First-principles data

GaGe2Sb [I-42d], neutral Sb-on-Ga antisite defect, 32-atom host supercell by WC => mean density of states in a window of roughly ±0.4 eV centred on EF 0.267 states/eV per atom
CaFeMnP2 [I-4m2] by MACE-MPA-0 (machine-learned potential) (remark: doubtful: it relaxed to a cell whose proportions differ from the given one's by over 8%) => GH 73.96 GPa, isotropic Young's modulus in the Voigt–Reuss–Hill (VRH) scheme 176.7 GPa, C11 208.8 GPa, C12 53.90 GPa, C13 59.97 GPa, C33 124.5 GPa
Cs2LiNp2S6 [C2/m] by r2SCAN+rVV10 => absolute value of eQV_zz/h at the lithium nucleus 0.033 MHz, max. NQR freq. (Li) 0.017 MHz
Rb2NaIrO6 [Fm-3m] by r2SCAN (remark: doubtful: two programs disagree under PBEsol) => median of the energy distribution of optical transitions 1.952 eV
Mg0.257Cd0.743Se [F-43m], disordered solid solution by r2SCAN+rVV10 => alloy formation energy relative to the end members 1.6 meV atom⁻¹, regular-solution interaction parameter 0.016 eV per shared site, mass per unit volume 5.05 g/cm^3, relative volume deviation from Vegard's law -0.1 %
Al3N2As [Cmc2_1], +1.5% (001) biaxial strain by DD-r2SCANH => calculated E_gap 2.93 eV
La7PN5 [Cmcm] by r2SCAN (remark: metallic, and in good metals electrons carry most of the heat) => K/G 2.01, longitudinal speed of sound 4.96 km/s, speed of sound (transverse waves) 2.71 km/s, average speed of sound 3.02 km/s, Debye characteristic temperature 328 K, amorphous limit of the lattice thermal conductivity 0.77 W m-1 K-1
NaTlZnS2 [C2/m], in the NaTlCdS2 lattice by r2SCAN (remark: without LO-TO splitting) => maximum zone-center phonon frequency (no LO-TO splitting) 274 1/cm
Na5CuO2S [P4/mmm] by r2SCAN => number of 3d electrons per copper atom in filled states 9.5, copper 3d band centre (filled states only, valence band top at zero) -1.51 eV, number of 2p electrons per oxygen atom in filled states 5.3, oxygen 2p band centre (filled states only, valence band top at zero) -2.51 eV, number of 3p electrons per sulfur atom in filled states 5.4, sulfur 3p band centre (filled states only, valence band top at zero) -1.46 eV
K2CrO3(SO4) [P2_1/c] by r2SCAN shifted to the HSE06 gap => refractive index at 59° from [001] at a wavelength of 589 nm 1.72, index of refraction for b-polarized light (589 nm) 1.78, refractive index for 589 nm light polarised at an angle of 31° to the a-axis 1.79
YbRu2Ge2 [I4/mmm] by r2SCAN => calculated E_gap 0.00 eV
YPd3Ga4 [P4/mmm] by r2SCAN => single-crystal elastic constant C11 129 GPa, single-crystal elastic constant C12 92.7 GPa, single-crystal elastic constant C13 111 GPa, single-crystal elastic constant C33 133 GPa, single-crystal elastic constant C44 24.1 GPa, single-crystal elastic constant C66 17.6 GPa
Al6TeO12 [R-3] by r2SCAN => lowest zone-center optical phonon frequency (negative if imaginary) 238.5 1/cm
LaSnGe [Cmcm] by r2SCAN+rVV10 => mass per unit volume 6.75 g/cm^3, E_compound − E_competing phases 26 meV atom⁻¹, cohesive energy per atom 4.66 eV atom⁻¹, D(EF) 0.46 per eV per atom
film of Ta3Zr on HfO2 by r2SCAN with HSE06 band edges (remark: a learned potential made the glass; doubtful) => EF − Ev at the interface 4.32 eV
WN(10-10) deposited on tetragonal GeO2(100), lattice match 2 by r2SCAN+rVV10 => shortest nearest-neighbour distance across the interface 1.97 Å, interface dipole -0.841 eV
Sm(SeO3)Cl [Pnma] by r2SCAN => rms vibrational amplitude of samarium along a single axis at T = 298 K 0.095 Å, rms vibrational amplitude of selenium along a single axis at T = 298 K 0.105 Å, rms vibrational amplitude of chlorine along a single axis at T = 298 K 0.167 Å, rms vibrational amplitude of oxygen along a single axis at T = 298 K 0.134 Å
Nb2IrRh [P4/mmm] by SevenNet-0 (machine-learned potential) => bulk modulus K 238 GPa
Zr3RuAl3Si2 [P-62m] by r2SCAN => mean interband ε″ (800–2500 nm) 31
BaPd3AsP [Cmcm] by r2SCAN => number of 5p electrons per barium atom in filled states 6.0, occupied Ba 5p band center relative to the Fermi level -13.93 eV, number of 4d electrons per palladium atom in filled states 9.2, occupied Pd 4d band center relative to the Fermi level -3.52 eV, number of 4s electrons per arsenic atom in filled states 1.7, occupied As 4s band center relative to the Fermi level -11.33 eV
CuFeRhO4 [C2221] by r2SCAN+U => cell volume per atom 10.6 A^3/atom
ordered CaHf0.5Zr0.5P2 [P2/m] by r2SCAN => DOS at EF with SOC 0.11 per eV per atom, cohesion energy calculated with SO coupling 5.13 eV atom⁻¹
Ba4BiSbO [I4mm], p-type conduction by r2SCAN with spin–orbit coupling (remark: The undoped crystal's own electrons and holes change the coefficient by 10 μV/K or more up to 10¹⁹ per cm³ at 900 K, and the second set's often at heavier doping and lower temperature too. Those values hang on the gap, and on giving electrons and holes the same relaxation time. r2SCAN usually makes a gap too narrow. HSE06 gives these bands a gap of 0.70 eV) => 600 K Seebeck coefficient when doped to 1e+18 carriers per cubic centimeter 448 μV K⁻¹, 600 K Seebeck coefficient when doped to 1e+19 carriers per cubic centimeter 265 μV K⁻¹, 600 K Seebeck coefficient when doped to 1e+20 carriers per cubic centimeter 106 μV K⁻¹, 600 K Seebeck coefficient when doped to 1e+21 carriers per cubic centimeter 54 μV K⁻¹
Sc2VCr2Ge4 [Pnma], j: 0.63, double counting: fixed, bands: pbesol, kelvin: 600 by PBEsol+DMFT at 600 K with J = 0.63 eV and a fixed double counting => magnetic-ion share of the DMFT DOS at the gap edge where that share is smaller (0 if gapless or if a wide band sets the gap) 0.00 %